First-principles data

Formula; Method; Volume change on forming from the elements [%]; Heat of formation [eV/atom]; Energy above competing phases [eV/atom]
Cu2Al3 (Cu → Fe substitution at 2 of 8 Cu sites); r²SCAN; 1.34; -0.244; -0.025